hexagonal ordered LaCuGe0.5Si0.5 (No. 187)
functional: r²SCAN
stiffness coefficient c11: 165 GPa
stiffness coefficient c12: 44.7 GPa
stiffness coefficient c13: 61.1 GPa
stiffness coefficient c33: 109 GPa
stiffness coefficient c44: 48.2 GPa

hexagonal Sc3RhIn2Al3 (No. 189)
functional: r²SCAN
electric field gradient Vzz at In: -8.83 ×10²¹ V/m²
asymmetry parameter η of the In EFG tensor: 0.00
unsigned quadrupole coupling constant (QCC) of In: 165 MHz
max. NQR freq. (In): 27.5 MHz
electric field gradient Vzz at Al: -1.99 ×10²¹ V/m²
asymmetry parameter η of the Al EFG tensor: 0.13

hexagonal ErPdZn (No. 189)
functional: r²SCAN
intensity reflection coefficient at 450 nm: 47 %
intensity reflection coefficient at 550 nm: 50 %
intensity reflection coefficient at 633 nm: 63 %
intensity reflection coefficient at 650 nm: 63 %

4H-SiC, Ge-on-Si substitution (Ge_Si), 2b site at fractional coordinates 1/3, 2/3, 0.25, optimal growth conditions for forming this defect
functional: r²SCAN with HSE06 band edges
defect formation energy at mid-gap: 0.84 eV

monoclinic C14H6N4O7 (No. 4)
functional: r²SCAN+rVV10 shifted to the HSE06 gap
RI at 589 nm (vibration direction 35° from a): 1.79
real part of the refractive index for E ∥ b at 589 nm: 2.04
principal index of refraction at λ = 589 nm with vibration direction 44° from c: 2.26

orthorhombic Y4PtAu3 (No. 25)
functional: r²SCAN
intensity reflection coefficient at 450 nm: 42 %
intensity reflection coefficient at 550 nm: 54 %
intensity reflection coefficient at 633 nm: 61 %
intensity reflection coefficient at 650 nm: 62 %

AlSi2C2N (P3m1), (01-14) surface
functional: r²SCAN
remark: may be polar
surface formation energy: 2.89 J/m²

orthorhombic Rb3TaSe4 (No. 62)
functional: r²SCAN
clamped-ion permittivity ε∞ computed with the r2SCAN functional: 3.82

hexagonal Pu3GeC (No. 194)
functional: r²SCAN
real part ε1 of the complex permittivity for 633 nm light: 6.6
ε″(633 nm): 18

triclinic CoNi2Al8 (No. 2), at the lattice parameters of CoNi2Sn8
functional: GGA-PBEsol
N(E) within ~0.4 eV of EF: 0.596 states/eV per atom
GH: 13.24 GPa
isotropic Young's modulus in the Voigt–Reuss–Hill (VRH) scheme: 31.70 GPa
Poisson's ratio (Voigt–Reuss–Hill average): 0.197
polycrystalline P-wave velocity: 3.555 km s⁻¹
S-wave velocity of the polycrystalline material: 2.184 km s⁻¹

orthorhombic RbZnScTe3 (No. 63)
functional: r²SCAN+rVV10
formation energy per atom: -1.17 eV per atom

orthorhombic SnS(100) contacted by hexagonal Dy(0001)
functional: r²SCAN+rVV10 with HSE06 band edges
remark: this method failed a lab check: a barrier's change between two metals on one substrate; 4f levels left out
p-type SBH: 0.77 eV

LaNb2O6Cl (Pnma)
functional: r²SCAN
stiffness coefficient c11: 156 GPa
stiffness coefficient c12: 57.3 GPa
stiffness coefficient c13: 90.9 GPa
stiffness coefficient c22: 282 GPa
stiffness coefficient c23: 72.2 GPa
stiffness coefficient c33: 158 GPa

WCoB (Pnma)
functional: HSE06+SOC
Sc (undoped, 300 K): 7 μV/K
Sc (undoped, 600 K): 13 μV/K
Sc (undoped, 900 K): 20 μV/K

tetragonal XeIF7(110)/HfO2(010) (Pbca), lattice match 2
functional: r²SCAN+rVV10
separation work: 1.16 J/m²
d_min (film–substrate): 1.90 angstrom
interface dipole: 0.375 eV

orthorhombic SiSe (No. 36)
functional: r²SCAN+SOC
remark: The undoped crystal's own electrons and holes change the coefficient by 10 μV/K or more up to 10¹⁸ per cm³ at 600 K and up to 10¹⁹ at 900 K, and the second set's often at heavier doping and lower temperature too. Those values, of which some even have their sign reversed, hang on the gap, and on giving electrons and holes the same relaxation time. r2SCAN usually makes a gap too narrow. HSE06 gives these bands a gap of 1.01 eV
intrinsic electrical conductivity in the a direction divided by the relaxation time at 300 K: 8.2e-06 ×10¹⁸ per Ω m s
intrinsic electrical conductivity in the a direction divided by the relaxation time at 600 K: 0.0096 ×10¹⁸ per Ω m s
intrinsic electrical conductivity in the a direction divided by the relaxation time at 900 K: 0.13 ×10¹⁸ per Ω m s
conductivity-to-relaxation-time ratio (undoped, b direction, 300 K): 6.3e-06 ×10¹⁸ per Ω m s
conductivity-to-relaxation-time ratio (undoped, b direction, 600 K): 0.0061 ×10¹⁸ per Ω m s
conductivity-to-relaxation-time ratio (undoped, b direction, 900 K): 0.073 ×10¹⁸ per Ω m s

hexagonal TbNiSiH2 (10-12) surface (No. 194), alternative slab cut, spin polarization off
functional: r²SCAN
work function Φ: 3.81 eV

monoclinic CuInSeS (No. 6), 2/2 SL
functional: r²SCAN
formation energy per atom: -0.60 eV per atom

tetragonal Nb5Mn4Ni (No. 123)
functional: PET-OMat-S (machine-learned potential)
GH: 64.10 GPa
isotropic Young's modulus in the Voigt–Reuss–Hill (VRH) scheme: 173.6 GPa
C11: 325.1 GPa
C12: 122.7 GPa
C13: 151.0 GPa
C33: 280.7 GPa

cubic HfPdAuGa (No. 216)
functional: vdW-DF2
N(E) within ~0.2 eV of EF: 0.472 states/eV per atom
⟨vF⟩: 6.319 10⁵ m/s
C11: 99.58 GPa
C12: 108.4 GPa
C44: 18.37 GPa

orthorhombic ZrNiSi (No. 62)
functional: r²SCAN
unsigned quadrupole coupling constant (QCC) of Ni: 8.01 MHz
max. NQR freq. (Ni): 4.57 MHz
electric field gradient Vzz at Si: 2.55 ×10²¹ V/m²
asymmetry parameter η of the Si EFG tensor: 0.05

cubic Ti2CuZn (No. 225)
functional: r²SCAN
interband imaginary permittivity ε″ at 3 eV: 11
interband imaginary permittivity ε″ at 5 eV: 10

tetragonal Hf2Co2SnBi (No. 115)
functional: r²SCAN
ρ: 11.61 g/cm3
energy above the lowest-energy combination of other phases: 36 meV per atom
cohesive energy: 4.94 eV per atom
D(EF): 1.01 per eV per atom

anatase TiO2
functional: HSE06
calculated electronic band gap: 3.64 eV
measured: band gap 3.2 eV (anatase)

hexagonal SrAu4Zn6 (No. 187)
functional: r²SCAN
ρλ figure of merit along the worst transport axis: 15.1 ×10⁻¹⁶ Ω m²

tetragonal In2SnTe (No. 122)
functional: HSEsol
calculated electronic band gap: 0.36 eV

hexagonal Li8TiO6 (No. 185)
functional: HSE06
calculated electronic band gap: 5.96 eV

triclinic C16H16CuO4 (No. 2)
functional: r²SCAN+rVV10
E_above_hull: 194 meV per atom
cohesive energy: 4.99 eV per atom
ρ: 1.64 g/cm3

orthorhombic RbSr2US5 (No. 71)
functional: r²SCAN+rVV10
minimum uranium–sulfur bond distance d_min: 2.55 angstrom
minimum strontium–sulfur bond distance d_min: 2.91 angstrom
minimum rubidium–sulfur bond distance d_min: 3.70 angstrom

rhombohedral FeSnPb2O6 (No. 148), 0% unlike-species pairs, R-3 ordering
functional: HSE06
net magnetic moment μ: 0.40 Bohr magnetons per atom

monoclinic Pd8ZnSb2 (No. 12)
functional: r²SCAN
intensity reflection coefficient at 450 nm: 52 %
intensity reflection coefficient at 550 nm: 57 %
intensity reflection coefficient at 633 nm: 58 %
intensity reflection coefficient at 650 nm: 58 %

KSeO2F (P21/m), electrons
functional: HSE06+SOC
Seebeck coefficient (1e+18 cm⁻³ doping, 300 K): -647 μV/K
Seebeck coefficient (1e+19 cm⁻³ doping, 300 K): -448 μV/K
Seebeck coefficient (1e+20 cm⁻³ doping, 300 K): -253 μV/K
Seebeck coefficient (1e+21 cm⁻³ doping, 300 K): -93 μV/K